Computed values

compound & symmetry & method & n-type doping limit below the conduction-band bottom [eV] & p-type doping limit above the valence-band top [eV] \\
\hline
orthorhombic Ca2Si & #62 & the study of doping limits (r2SCAN+rVV10, against HSE06's band edges) & -0.73 & -0.39 \\